First-principles data

1. 1T-LiTiS2 (P-3m1), (01-13) surface: DFT-r2SCAN surface energy 0.58 J/m²
2. Hf6Rh7Al16 (Fm-3m): DFT-r2SCAN plasma frequency 2.48 eV, rms Fermi velocity 2.64 ×10⁵ m/s, resistivity times mean free path 22.6 ×10⁻¹⁶ Ω m²
3. ZrSe2Cl12 (Fdd2): r2SCAN+rVV10 bulk modulus 13 GPa
4. CuMnNbS4 (Imma): DFT-r2SCAN states at the Fermi level 0.36 per eV per atom
5. Fe3Co4Pd3 (P3m1): optB86b-vdW density of states within about 0.2 eV of the Fermi level 1.080 states/eV per atom, spin polarisation near the Fermi level -69.29 %, largest spin moment on one atom 2.702 μB
6. La2Rh3IrAs4 (P-4m2): DFT-r2SCAN density 9.63 g/cm³
7. Cr23C6-type Ni20Al3B6: DFT-r2SCAN formation energy -0.40 eV per atom
8. Cs2GeP2 (Ibam): DFT-HSE06 formation energy -0.44 eV per atom
9. NaCa12BiSn4Te18 (P4/mmm): DFT-r2SCAN shear modulus 25 GPa, Young's modulus 62 GPa
10. Ca2Fe2O7 (Fd-3m): r2SCAN+U interband ε2 (3 eV) 11, interband ε2 (5 eV) 1.8
11. silver indium telluride (Pna2_1): r2SCAN+rVV10 shifted to the HSE06 gap calculated onset above band gap 0.09 eV, onset of direct absorption at 10 per μm 2.28 eV, direct absorption at 589 nm 7.8 per μm, efficiency of an ideal solar cell 0.5 μm thick by direct absorption 29.9 %
12. RbAu4In2 (I4/mcm): DFT-r2SCAN states at Fermi level with spin-orbit coupling 0.27 per eV per atom